First-principles data

r2SCAN+rVV10 gives SnInRbAs2 (C2/m, #12) a m*_h,b of 0.091 mₑ, a hole effective mass at 4° from the a axis of 0.43 mₑ and a hole effective mass at 4° from the c* axis of 10 mₑ.

DFT-r2SCAN gives AcZrRuO6 (P312) a m* of holes parallel to the (001) plane of 8.3 mₑ and a hole effective mass along the c axis of 18 mₑ.

r2SCAN+U predicts that CdCo4O8 (C2/m) has a hole eff. mass (13° from bc-plane normal) of 1.6 mₑ, a m*_h,b of 4.5 mₑ and a hole effective mass at 13° from the c axis of 4.6 mₑ.

r2SCAN+rVV10 predicts that beta-FeSe (P4/nmm) has a m* of holes parallel to the (001) plane of 1.2 mₑ.

DFT-r2SCAN predicts that Ga2Cs2As2O7 (Imm2, #44) has a m*_h,b of 1.4 mₑ and a m*_h,a of 12 mₑ.

r2SCAN+rVV10 predicts that Cs6O2Te (P31m, #157) has a m* of holes parallel to the (001) plane of 11 mₑ and a hole effective mass along the c axis of 3.1 mₑ.

DFT-r2SCAN predicts that PaCuNaS3 (Cmcm, #63) has a m*_h,a of 26 mₑ.

DFT-r2SCAN predicts that Ag2PdO2 (C2/m) has a m*_h,b of 0.73 mₑ, a hole effective mass at 7° from the c axis of 3.2 mₑ and a hole eff. mass (7° from bc-plane normal) of 4.3 mₑ.